## intermetallic Nb6GaAl [Pm-3, No. 200]
r2SCAN results
electric field gradient Vzz at Nb: 13.5 ×10²¹ V/m²
EFG asymmetry (Nb): 0.24
magnitude of e²qQ/h at the Nb site: 104 MHz
highest NQR transition frequency for Nb: 17.3 MHz
electric field gradient Vzz at Ga: 0.00 ×10²¹ V/m²
electric field gradient Vzz at Al: 0.00 ×10²¹ V/m²

## Ta14Ni [P42/mnm]
r2SCAN results
electric field gradient Vzz at Ni: -1.90 ×10²¹ V/m²
EFG asymmetry (Ni): 0.91
magnitude of e²qQ/h at the Ni site: 7.44 MHz
highest NQR transition frequency for Ni: 4.20 MHz

## LaZrS3 [Pnma]
r2SCAN results
electric field gradient Vzz at La: -4.76 ×10²¹ V/m²
EFG asymmetry (La): 0.50
magnitude of e²qQ/h at the La site: 23.7 MHz
highest NQR transition frequency for La: 4.95 MHz
electric field gradient Vzz at Zr: -4.95 ×10²¹ V/m²
EFG asymmetry (Zr): 0.16

## intermetallic Mg2Pd3Zn [Cmmm, No. 65]
r2SCAN results
electric field gradient Vzz at Zn: -1.85 ×10²¹ V/m²
EFG asymmetry (Zn): 0.01
magnitude of e²qQ/h at the Zn site: 5.47 MHz
highest NQR transition frequency for Zn: 1.64 MHz

## Mn5Rh6Zn [Immm]
r2SCAN results
electric field gradient Vzz at Zn: -0.55 ×10²¹ V/m²
EFG asymmetry (Zn): 0.53
magnitude of e²qQ/h at the Zn site: 1.62 MHz
highest NQR transition frequency for Zn: 0.463 MHz

## potassium actinium bismuth sulfide (K3Ac2BiS6) [C2/m, No. 12]
r2SCAN+rVV10 results
electric field gradient Vzz at Bi: -3.70 ×10²¹ V/m²
EFG asymmetry (Bi): 0.13
magnitude of e²qQ/h at the Bi site: 37.8 MHz
highest NQR transition frequency for Bi: 6.29 MHz
electric field gradient Vzz at Ac: 14.5 ×10²¹ V/m²
EFG asymmetry (Ac): 0.03

## Cr2V4S9 [C2/c]
r2SCAN results
electric field gradient Vzz at Cr: 0.55 ×10²¹ V/m²
EFG asymmetry (Cr): 0.46
magnitude of e²qQ/h at the Cr site: 2.00 MHz
highest NQR transition frequency for Cr: 1.04 MHz

## CsTlHI3 [Cmcm, No. 63]
r2SCAN+rVV10 results
electric field gradient Vzz at H: 0.38 ×10²¹ V/m²
EFG asymmetry (H): 0.06
magnitude of e²qQ/h at the H site: 0.026 MHz
highest NQR transition frequency for H: 0.020 MHz

## intermetallic Zr3Ti2Ni3 [P6_3/mcm, No. 193]
r2SCAN results
electric field gradient Vzz at Zr: -4.78 ×10²¹ V/m²
EFG asymmetry (Zr): 0.81
magnitude of e²qQ/h at the Zr site: 20.3 MHz
highest NQR transition frequency for Zr: 5.55 MHz
electric field gradient Vzz at Ti: 5.14 ×10²¹ V/m²
EFG asymmetry (Ti): 0.00

## scandium antimonide (Sc2Sb) [P4/nmm, No. 129]
r2SCAN results
electric field gradient Vzz at Sb: -0.37 ×10²¹ V/m²
EFG asymmetry (Sb): 0.00
magnitude of e²qQ/h at the Sb site: 4.81 MHz
highest NQR transition frequency for Sb: 1.44 MHz

## niobium indium gallium boride (Nb4InGaB2) [P-6m2, No. 187]
r2SCAN results
electric field gradient Vzz at In: -20.6 ×10²¹ V/m²
EFG asymmetry (In): 0.00
magnitude of e²qQ/h at the In site: 385 MHz
highest NQR transition frequency for In: 64.2 MHz
electric field gradient Vzz at Ga: -13.8 ×10²¹ V/m²
EFG asymmetry (Ga): 0.00

## Rb2LiMoF6 [Fm-3m]
r2SCAN+U results
electric field gradient Vzz at Rb: 0.00 ×10²¹ V/m²
electric field gradient Vzz at Li: 0.00 ×10²¹ V/m²
electric field gradient Vzz at Mo: 0.00 ×10²¹ V/m²
electric field gradient Vzz at F: 8.00 ×10²¹ V/m²
EFG asymmetry (F): 0.00

## La2Ir4Sb3As [P-4m2, No. 115]
r2SCAN results
electric field gradient Vzz at La: -1.96 ×10²¹ V/m²
EFG asymmetry (La): 0.89
magnitude of e²qQ/h at the La site: 9.78 MHz
highest NQR transition frequency for La: 1.92 MHz
electric field gradient Vzz at As: -5.74 ×10²¹ V/m²
EFG asymmetry (As): 0.00

## barium rhenium oxide (Ba4Re6O19) [I23, No. 197]
r2SCAN results
electric field gradient Vzz at Ba: 1.32 ×10²¹ V/m²
EFG asymmetry (Ba): 0.00
magnitude of e²qQ/h at the Ba site: 7.54 MHz
highest NQR transition frequency for Ba: 3.77 MHz
electric field gradient Vzz at Re: 2.52 ×10²¹ V/m²
EFG asymmetry (Re): 0.86

## FrBaAs [Pnma]
r2SCAN+rVV10 results
electric field gradient Vzz at As: 2.18 ×10²¹ V/m²
EFG asymmetry (As): 0.21
magnitude of e²qQ/h at the As site: 16.4 MHz
highest NQR transition frequency for As: 8.24 MHz

## barium vanadium sulfide (Ba3VS5) [Pnma, No. 62]
r2SCAN+rVV10 results
electric field gradient Vzz at V: 7.33 ×10²¹ V/m²
EFG asymmetry (V): 0.28
magnitude of e²qQ/h at the V site: 9.21 MHz
highest NQR transition frequency for V: 1.96 MHz

## Sr4Ag3Zn [Pmm2]
r2SCAN results
electric field gradient Vzz at Zn: 2.94 ×10²¹ V/m²
EFG asymmetry (Zn): 0.59
magnitude of e²qQ/h at the Zn site: 8.68 MHz
highest NQR transition frequency for Zn: 2.46 MHz

## Ir3Ge2P2 [P21/c]
r2SCAN results
electric field gradient Vzz at Ge: 13.6 ×10²¹ V/m²
EFG asymmetry (Ge): 0.73
magnitude of e²qQ/h at the Ge site: 64.3 MHz
highest NQR transition frequency for Ge: 10.2 MHz
electric field gradient Vzz at P: 6.72 ×10²¹ V/m²
EFG asymmetry (P): 0.42

## C7H6K3N3O4PbS3 [P2_1/m, No. 11]
r2SCAN+rVV10 results
electric field gradient Vzz at Pb: -16.5 ×10²¹ V/m²
EFG asymmetry (Pb): 0.60

## LaTiAsO [P4/nmm]
r2SCAN results
electric field gradient Vzz at La: 4.74 ×10²¹ V/m²
EFG asymmetry (La): 0.00
magnitude of e²qQ/h at the La site: 23.6 MHz
highest NQR transition frequency for La: 5.06 MHz
electric field gradient Vzz at Ti: 5.33 ×10²¹ V/m²
EFG asymmetry (Ti): 0.00

## Hf2Fe2Ir2ZnAl [P-4m2]
r2SCAN results
electric field gradient Vzz at Al: -0.26 ×10²¹ V/m²
EFG asymmetry (Al): 0.00
magnitude of e²qQ/h at the Al site: 0.925 MHz
highest NQR transition frequency for Al: 0.277 MHz

## BaLaCuTe2Se [Cmcm, No. 63]
r2SCAN+rVV10 results
electric field gradient Vzz at Ba: 1.81 ×10²¹ V/m²
EFG asymmetry (Ba): 0.82
magnitude of e²qQ/h at the Ba site: 10.3 MHz
highest NQR transition frequency for Ba: 5.70 MHz
electric field gradient Vzz at La: -3.90 ×10²¹ V/m²
EFG asymmetry (La): 0.07

## scandium iron germanide (Sc3Fe2Ge4) [P-1, No. 2]
r2SCAN results
electric field gradient Vzz at Fe: 3.04 ×10²¹ V/m²
EFG asymmetry (Fe): 0.95

## scheelite-type AgTcO4
r2SCAN results
electric field gradient Vzz at O: 4.22 ×10²¹ V/m²
EFG asymmetry (O): 0.51
magnitude of e²qQ/h at the O site: 2.61 MHz
highest NQR transition frequency for O: 0.749 MHz